Task: estimate the r2SCAN with HSE06 band edges result for N on O's site in wolframite InTaO4 (P2/c) (site 4g at 0.29 0.4 0.06).
Answer: emission FWHM at 300 K for electron capture in charge state 0 0.65 eV

Q: What does r2SCAN meta-GGA give for YCo4As2 (P42/mnm)?
A: The yttrium site moment is -0.04 μ_B and the cobalt site moment is 1.62 μ_B.

Q: What does DFT (PBEsol) give for the V_{O}^0 defect (5-fold site) in lanthanum nickel oxide (LaNiO3) (Imma, orthorhombic) (40-atom supercell, elemental reference states) (remark: doubtful)?
A: The energy of formation is 2.4 eV.

Q: What does r2SCAN meta-GGA give for the Mn-Fe-Co compound Mn6FeCo (P4/mmm, tetragonal)?
A: The max. phonon frequency is 290 1/cm, the average phonon wavenumber is 198 1/cm, the equivalent Debye temperature for the first phonon frequency moment is 379 K, the largest phonon DOS gap is 0 1/cm, the zero-point vibrational energy (ZPVE) is 36.8 meV atom⁻¹ and the isochoric specific heat capacity (298 K) is 0.415 kJ/(kg K).